crystal; symmetry; case; method; remark; result
Ba2(CN2)Br2; No. 12; -; r2SCAN+rVV10 shifted to the HSE06 gap; -; "onset of direct absorption at 1 per μm 5.25 eV; calculated onset above band gap 0.20 eV; onset of direct absorption at 10 per μm 5.36 eV; direct absorption at 589 nm 0.00 per μm; efficiency of an ideal solar cell 0.5 μm thick by direct absorption 0.0 %"
CrSnMoO6; No. 102; -; r2SCAN+U; -; bulk modulus 229 GPa
Ag2Zn3SiAs4; No. 2; -; r2SCAN+rVV10; -; magnetic moment 0.0 μB/atom
Cr4RuPt; F-43m; -; DFT (r2SCAN); -; "nearest neighbours (Cr–Cr) 2.33 Å; nearest neighbours (Cr–Pt) 2.76 Å; nearest neighbours (Cr–Ru) 2.76 Å"
SrRh2F11; I4/mcm; (110) surface, ending in F (out of Rh2F4) over RhF4; DFT (r2SCAN); -; work function 7.4 eV
CoZn3; No. 139; -; DFT (r2SCAN); With all its spins parallel, the crystal lies 2.2 meV per spin above this order in r2SCAN, which is far less than in the model. So its spins don't follow the model, and none of these values can be relied on; "mean field temperature 682 K; magnon bandwidth 409 meV"
B2 TiCo; No. 221; -; r2SCAN0; -; magnetic moment 0.5 μB/atom
URhSb; F-43m; -; DFT (r2SCAN); -; formation energy -0.8 eV/atom
RhZnGe; I4/mmm; -; DFT (r2SCAN); -; "colour CIELAB (L*) 77; colour CIELAB (a*) -2; colour CIELAB (b*) 0.00; colour CIELAB (C*) 2"
Y8CP3Te4; No. 166; -; r2SCAN+rVV10; -; "colour CIELAB (L*) 63; colour CIELAB (a*) 0.00; colour CIELAB (b*) 1; colour CIELAB (C*) 1"
AuZr2O2; No. 139; -; DFT (r2SCAN); -; "wavelength (dip in reflectance) 450 nm; reflectance (dip in reflectance) 18 %"
TaNb2Au2; No. 139; -; DFT (r2SCAN); -; "states at the Fermi level per eV per atom of its element (Ta 5d) 0.52; states at the Fermi level per eV per atom of its element (Nb 4d) 1.05; states at the Fermi level per eV per atom of its element (Au 5d) 0.11"
ZrRu2 on CdS(0001); -; -; r2SCAN with HSE06 band edges; this method failed its lab check; "electron barrier -0.35 eV; hole barrier 2.51 eV"
ScTiFe4; No. 216; -; SevenNet-0 (machine-learned potential); -; volume 13 Å³/atom
Sc2S3; Fddd; O on S's site, site 16e at 0.37 0.12 0.12, in the growth that favours it most; r2SCAN with HSE06 band edges; -; formation energy with Fermi level in mid gap 0.89 eV
WPt2; Immm; at 8 GPa; HISS; -; lowest optical phonon at the zone centre (negative if imaginary) 123.9 cm⁻¹
KZn(BH4)3; No. 146; -; DFT (r2SCAN); -; "strongest Raman line 2493 cm-1; strongest Raman line percent of area 25; strongest Raman line efficiency 150 ×10⁻⁹ per cm per sr; total Raman efficiency 620 ×10⁻⁹ per cm per sr; mean electronic permittivity 2.25"
Ba2YCrO6; No. 225; -; r2SCAN+U; -; "quadrupole coupling size (O) 1.97 MHz; highest NQR line (O) 0.544 MHz"
NiAgIn4; No. 123; -; DFT (r2SCAN); -; "nearest neighbours (Ni–In) 2.68 Å; nearest neighbours (Ag–In) 2.85 Å"
Tl5Cu14Se10; No. 12; -; DFT (r2SCAN); -; "nearest neighbours (Cu–Se) 2.36 Å; nearest neighbours (Tl–Se) 3.23 Å"
Rh2Pt8Sb; C2/m; -; DFT (r2SCAN); -; "field gradient Vzz (Rh) -1.55 ×10²¹ V/m²; field gradient Vzz (Sb) -2.15 ×10²¹ V/m²; field gradient's asymmetry (Sb) 0.20; quadrupole coupling size (Sb) 28.3 MHz; highest NQR line (Sb) 8.41 MHz"
(1 1 0)-oriented Nb5Sb4 surface; No. 87; -; r2SCAN+rVV10; -; surface energy 1.0 J/m2
Ni2Cu7Zn3; No. 139; -; DFT (r2SCAN); -; formation energy -0.1 eV/atom
(0 0 1)-oriented BaCaLuSn2Se surface; No. 59; -; r2SCAN+rVV10; -; work function 1.5 eV
cubic K2IrBr6; -; -; r2SCAN+rVV10; -; "field gradient Vzz (K) 0.00 ×10²¹ V/m²; field gradient Vzz (Ir) 0.00 ×10²¹ V/m²; field gradient Vzz (Br) 41.6 ×10²¹ V/m²; field gradient's asymmetry (Br) 0.00; quadrupole coupling size (Br) 310 MHz; highest NQR line (Br) 155 MHz"
Hg2Sn2STe3; No. 47; -; DFT (r2SCAN); -; formation energy -0.2 eV/atom
BN; F-43m; C on B's site next to Mg on B's site; PBE0; -; "binding energy (positive if they attract) (C_B(+1) + Mg_B(0) → C_B–Mg_B(+1)) 0.29 eV; binding energy (positive if they attract) (C_B(+1) + Mg_B(-1) → C_B–Mg_B(0)) 0.80 eV; binding energy (positive if they attract) (C_B(-1) + Mg_B(-1) → C_B–Mg_B(-2)) 0.06 eV"
cubic Zn2Ti3O8; -; -; DFT (r2SCAN); -; isochoric specific heat at 298 K 0.600 J/(g K)
Cs3Rb2NpS6; No. 12; -; r2SCAN+rVV10 shifted to the HSE06 gap; -; "refractive index at 589 nm (along b) 2.53; refractive index at 589 nm (at 15° from a) 2.55; refractive index at 589 nm (at 34° from c) 2.67"
ZnTaN2; No. 156; -; DFT (r2SCAN); -; "density 8.76 g/cm³; energy above competing phases 109 meV/atom; cohesive energy 5.54 eV/atom; states at Fermi level 0.13 per eV per atom"
Sc2Ni6Al; No. 164; -; DFT (r2SCAN); -; "states at the Fermi level per eV per atom of its element (Sc 3d) 0.30; states at the Fermi level per eV per atom of its element (Ni 3d) 0.52; states at the Fermi level per eV per atom of its element (Al 3p) 0.30"
Sr3Fe2O5Cl2; I4/mmm; -; hybrid DFT (HSE06); -; "electronic permittivity 4.08; refractive index 2.02; birefringence 0.106; reflectance below the gap 0.114; electronic polarisability 22.6 Å³ per formula unit"